SrAlRuO5 (C2/c, monoclinic) | r²SCAN | maximum atomic magnetic moment μ_max: 1.41 μB | J_s: 0.00 T | ferromagnetic stabilization energy relative to the lowest competing magnetic order: -138 meV per magnetic atom
RbKPb2P2 (P3m1), on the lattice of RbKPb2As2 | r²SCAN | electron effective mass: 0.50 m₀
ordered W0.875Mo0.125 (Im-3m, cubic), tungsten vacancy hopping, path: the easiest | r²SCAN on a learned potential's paths | migration energy barrier: 2.07 eV
BaBeUN3 (P21/m, monoclinic) | r²SCAN | density-of-states mass of conduction electrons: 1.2 m₀ | electron effective density of states (Nc) at 300 K: 3.4e+19 cm⁻³ | energy offset of the next same-spin conduction band: 0.02 eV | hole effective mass: 40 m₀ | hole DOS mass m_dh: 17 m₀ | effective DOS N_v (T = 300 K): 1.7e+21 cm⁻³
CaPtP (I41md, tetragonal) | r²SCAN | imaginary part of the dielectric constant due to interband transitions at 3 eV: 6.5 | imaginary part of the dielectric constant due to interband transitions at 5 eV: 5.2
Ba3B6O11F2 (P21, monoclinic) | r²SCAN | bulk elastic modulus: 93 GPa
rock-salt lanthanum mononitride (Fm-3m, cubic) | MS2 | longitudinal sound speed: 5.72 km s⁻¹ | shear sound velocity: 3.22 km s⁻¹ | Debye temp.: 405 K [measured: Debye temperature = 300 K (B1, calorimetric, computed per mole of metal atoms, not per mole of all atoms, low-temperature specific heat)]
ZnFeSi2O6 (C2/c, monoclinic) | r²SCAN+U+rVV10 | atomic volume: 11.2 Å3/atom
Ca4RhSb (C2/c, monoclinic) | r²SCAN | total spin magnetic moment with spin-orbit coupling: 0.20 μB per formula unit
Yb5Au3 (I4/mcm, tetragonal) | r²SCAN | mean Yb Bader volume: 20.2 Å^3 | mean Au Bader volume: 35.4 Å^3
LaFe2B2 (I4/mmm, tetragonal) | r²SCAN | shear modulus: 65.7 GPa | elastic modulus (E): 169 GPa | Poisson's ratio: 0.28 | mass per unit volume: 6.61 g/cm³ | hydrostatic bulk modulus: 129 GPa | Ranganathan–Ostoja-Starzewski anisotropy index: 0.50
TaTe2Cl6 (P-1, triclinic) | r²SCAN+rVV10 | energy above hull (E_hull): 0.0 meV/atom | cohesive energy (E_coh): 3.58 eV atom⁻¹ | mass per unit volume: 4.25 g/cm³ | formation energy with SOC: -1.223 eV atom⁻¹
CsKSrI4 (I4mm) | r²SCAN+rVV10 | ab-plane effective electron mass: 0.38 m₀ | electron effective mass along the c axis: 0.46 m₀
BaAg2SnSe3S (P1, triclinic), positive charge carriers (holes) | HSE06 + spin-orbit coupling | thermoelectric power (TEP) at 600 K with doping of 1e+18 per cubic centimetre: 466 μV/K | thermoelectric power (TEP) at 600 K with doping of 1e+19 per cubic centimetre: 272 μV/K | thermoelectric power (TEP) at 600 K with doping of 1e+20 per cubic centimetre: 107 μV/K
Si1−xGex (x = 0.373) (Fd-3m, cubic), random solid solution | HSE | calculated band-gap energy (incl. SOC): 1.03 eV | calculated E_g bowing factor: 0.16 eV
CaPd2Sn2 (C2/m, monoclinic) | r²SCAN | ε′(633 nm): -5.6 | imaginary part of the dielectric function at 633 nm: 15
LaAl3O6 (C2/c), electrons | HSE06 + spin-orbit coupling | thermoelectric power (TEP) at 900 K with doping of 1e+18 per cubic centimetre: -531 μV/K | thermoelectric power (TEP) at 900 K with doping of 1e+19 per cubic centimetre: -335 μV/K | thermoelectric power (TEP) at 900 K with doping of 1e+20 per cubic centimetre: -158 μV/K
La3Bi6SbAs2 (C2/m, monoclinic), +0.5% isotropic strain within the (010) plane | DFT-LDA | DOS within ~0.4 eV of E_F: 0.562 states/eV per atom
Ti4MoC4 (I4/m, tetragonal) | r²SCAN | number of electrons in occupied 3d states per Ti atom: 2.8 | occupied Ti 3d band center relative to the Fermi level: -2.91 eV | number of electrons in occupied 4d states per Mo atom: 5.0 | occupied Mo 4d band center relative to the Fermi level: -2.93 eV | number of electrons in occupied 2p states per C atom: 3.3 | occupied C 2p band center relative to the Fermi level: -3.54 eV
WCu5 (Amm2), -3% biaxial strain in the (100) plane | r²SCAN | atomic volume: 11.9 Å3/atom
Ti6GeTe2 (P-62m) | r²SCAN | R(450 nm): 48 % | R(550 nm): 56 % | R(633 nm): 58 % | R(650 nm): 58 %
SrZn12 (I4/mmm, tetragonal) | r²SCAN | perceptual lightness L*: 89 | CIELAB red-green coordinate a*: 0.00 | yellowness (b*): -1 | chroma in the CIE L*a*b* colour space: 1
CaZnSbF (P4/nmm, tetragonal), conduction-band electrons | HSE06 + spin-orbit coupling | thermoelectric power (TEP) at 600 K with doping of 1e+18 per cubic centimetre: -455 μV/K | thermoelectric power (TEP) at 600 K with doping of 1e+19 per cubic centimetre: -260 μV/K | thermoelectric power (TEP) at 600 K with doping of 1e+20 per cubic centimetre: -86 μV/K
BaCrTeO6 (C2, monoclinic) | r²SCAN and HSE06 (remark: signs depend on the cell's orientation) | piezoelectric modulus e14: 0.16 C m⁻² | piezoelectric modulus e16: 0.57 C m⁻² | piezoelectric modulus e21: -0.05 C m⁻² | piezoelectric modulus e22: 0.43 C m⁻² | piezoelectric modulus e23: 0.17 C m⁻² | piezoelectric modulus e25: 0.05 C m⁻²